DFT results

Q: What does r2SCAN meta-GGA give for ordered Mg0.5Zn1.5SiS4 (space group R-3m, rhombohedral) (remark: doubtful)?
A: The mean high-frequency relative permittivity is 6.768 and the n_∞ (orientational average) is 2.602.

Q: What does r2SCAN meta-GGA give for intermetallic Ba2MgAg (space group Cmcm, orthorhombic)?
A: The E_form is -0.13 eV/atom.